Y2Ru2Si2C (C2/m) | r2SCAN | PDOS(E$_F$) of yttrium 4d orbitals per eV per atom of Y 0.53 | PDOS(E$_F$) of ruthenium 4d orbitals per eV per atom of Ru 0.50 | PDOS(E$_F$) of silicon 3p orbitals per eV per atom of Si 0.25 | PDOS(E$_F$) of carbon 2p orbitals per eV per atom of C 0.14
Sc16O15 (R-3m) | r2SCAN | PDOS(E$_F$) of scandium 3d orbitals per eV per atom of Sc 0.82 | PDOS(E$_F$) of oxygen 2p orbitals per eV per atom of O 0.073
CuAu$_5$Bi$_4$ (No. 79) | r2SCAN | PDOS(E$_F$) of copper 3d orbitals per eV per atom of Cu 0.13 | PDOS(E$_F$) of gold 5d orbitals per eV per atom of Au 0.11 | PDOS(E$_F$) of bismuth 6s orbitals per eV per atom of Bi 0.022 | PDOS(E$_F$) of bismuth 6p orbitals per eV per atom of Bi 0.67
monoclinic Al8CePd2 (C2/m, monoclinic) | r2SCAN | PDOS(E$_F$) of cerium 5d orbitals per eV per atom of Ce 0.25 | PDOS(E$_F$) of cerium 4f orbitals per eV per atom of Ce 0.48 | PDOS(E$_F$) of palladium 4d orbitals per eV per atom of Pd 0.063 | PDOS(E$_F$) of aluminum 3p orbitals per eV per atom of Al 0.14
Mn$_2$InC (No. 194) | r2SCAN | PDOS(E$_F$) of manganese 3d orbitals per eV per atom of Mn 0.45 | PDOS(E$_F$) of indium 5s orbitals per eV per atom of In 0.006 | PDOS(E$_F$) of indium 5p orbitals per eV per atom of In 0.082 | PDOS(E$_F$) of carbon 2p orbitals per eV per atom of C 0.022
Y$_8$IrAu$_2$ (No. 12) | r2SCAN | PDOS(E$_F$) of yttrium 4d orbitals per eV per atom of Y 0.57 | PDOS(E$_F$) of iridium 5d orbitals per eV per atom of Ir 0.13 | PDOS(E$_F$) of gold 5d orbitals per eV per atom of Au 0.053
YBi$_5$ (No. 65) | r2SCAN+rVV10 | PDOS(E$_F$) of yttrium 4d orbitals per eV per atom of Y 0.60 | PDOS(E$_F$) of bismuth 6s orbitals per eV per atom of Bi 0.033 | PDOS(E$_F$) of bismuth 6p orbitals per eV per atom of Bi 0.58
Hf$_2$FeRu (No. 123) | r2SCAN | PDOS(E$_F$) of hafnium 5d orbitals per eV per atom of Hf 0.19 | PDOS(E$_F$) of iron 3d orbitals per eV per atom of Fe 0.33 | PDOS(E$_F$) of ruthenium 4d orbitals per eV per atom of Ru 0.14
VPdCu (No. 129) | r2SCAN | PDOS(E$_F$) of vanadium 3d orbitals per eV per atom of V 0.97 | PDOS(E$_F$) of palladium 4d orbitals per eV per atom of Pd 0.28 | PDOS(E$_F$) of copper 3d orbitals per eV per atom of Cu 0.091
Ti6WIn (R-3m) | r2SCAN | PDOS(E$_F$) of titanium 3d orbitals per eV per atom of Ti 0.79 | PDOS(E$_F$) of tungsten 5d orbitals per eV per atom of W 0.46 | PDOS(E$_F$) of indium 5s orbitals per eV per atom of In 0.031 | PDOS(E$_F$) of indium 5p orbitals per eV per atom of In 0.52
MnCo$_2$ (No. 227) | r2SCAN | PDOS(E$_F$) of manganese 3d orbitals per eV per atom of Mn 0.29 | PDOS(E$_F$) of cobalt 3d orbitals per eV per atom of Co 0.92
CrMnB (C2/m) | r2SCAN | PDOS(E$_F$) of chromium 3d orbitals per eV per atom of Cr 0.56 | PDOS(E$_F$) of manganese 3d orbitals per eV per atom of Mn 0.69 | PDOS(E$_F$) of boron 2p orbitals per eV per atom of B 0.076
Cs$_2$YHg$_3$F$_{12}$ (No. 166) | r2SCAN | PDOS(E$_F$) of yttrium 4d orbitals per eV per atom of Y 0.004 | PDOS(E$_F$) of mercury 5d orbitals per eV per atom of Hg 0.41 | PDOS(E$_F$) of fluorine 2p orbitals per eV per atom of F 0.17
Cr$_2$Ni$_3$Pt$_4$ (No. 12) | r2SCAN | PDOS(E$_F$) of chromium 3d orbitals per eV per atom of Cr 0.82 | PDOS(E$_F$) of nickel 3d orbitals per eV per atom of Ni 1.19 | PDOS(E$_F$) of platinum 5d orbitals per eV per atom of Pt 0.57
Pd13Sn2 (P-1) | r2SCAN | PDOS(E$_F$) of palladium 4d orbitals per eV per atom of Pd 0.77 | PDOS(E$_F$) of tin 5s orbitals per eV per atom of Sn 0.099 | PDOS(E$_F$) of tin 5p orbitals per eV per atom of Sn 0.21
ZrNb2Ru5B2 (Cmmm) | r2SCAN | PDOS(E$_F$) of zirconium 4d orbitals per eV per atom of Zr 0.21 | PDOS(E$_F$) of niobium 4d orbitals per eV per atom of Nb 0.33 | PDOS(E$_F$) of ruthenium 4d orbitals per eV per atom of Ru 0.19 | PDOS(E$_F$) of boron 2p orbitals per eV per atom of B 0.093